First-principles data

HSE06 + spin-orbit coupling run on Sr5(AsO4)3F (P63/m), conduction electrons finished: S (300 K, doping 1e+18 cm⁻³) = -390 μV K⁻¹, S (300 K, doping 1e+19 cm⁻³) = -201 μV K⁻¹, S (300 K, doping 1e+20 cm⁻³) = -61 μV K⁻¹
r2SCAN+rVV10 run on Te2SO7 (Pmn21) finished: one-dimensional rms displacement of Te atoms at 0 K = 0.035 Å, one-dimensional rms displacement of S atoms at 0 K = 0.044 Å, one-dimensional rms displacement of O atoms at 0 K = 0.063 Å
r2SCAN run on Sc4CoRh3 (P4/mmm) finished: slope of ln(magnetic moment) vs. ln(volume) = 2.77, K = 134 GPa
r2SCAN+rVV10 and r2SCAN run on LiSrBi (Pnma) finished: electron–LO-phonon coupling constant αe = 0.965, stabilisation energy of the electron polaron = 18 meV, polaron mass for electrons = 0.59 m₀, hole polaron coupling constant (Froehlich alpha) = 0.644, polaron binding energy Ep (holes) = 12 meV, hole effective mass including the polaron correction = 0.24 m₀
HSE06 run on Ba2Ag(1 0 0) surface (I4/mmm), film thickness 12.2 Å finished: computed VBM–CBM gap = 0.00 eV
r2SCAN+rVV10 shifted to the HSE06 gap run on C11H16N2O2S (P-1) finished: optical absorption edge at 1 μm⁻¹ (direct transitions only) = 4.36 eV, computed offset of the absorption onset above the band gap = 0.08 eV, optical absorption edge at 10 μm⁻¹ (direct transitions only) = 4.49 eV, direct optical absorption coefficient α at λ = 589 nm = 0.00 per μm, maximum theoretical PV efficiency for a 0.5-micrometer-thick absorber (direct absorption only) = 0.0 %
r2SCAN+rVV10 run on CsNaCdCl4 (P21/m) finished: electron effective mass mn* (density of states) = 0.52 m₀, conduction band effective density of states Nc at 300 K = 9.5e+18 cm^-3, energy offset of the second conduction band from the first = 1.12 eV, hole effective mass mh* = 1.9 m₀, valence-band density-of-states effective mass = 6.7 m₀, effective valence band density of states (300 K) = 4.4e+20 cm^-3
r2SCAN run on strontium dichromate (SrCr2O7) (P42/nmc) finished: Cr 3d electron count per atom (filled states) = 3.9, occupied Cr 3d band center relative to the valence band maximum = -3.55 eV, O 2p electron count per atom (filled states) = 4.7, occupied O 2p band center relative to the valence band maximum = -2.02 eV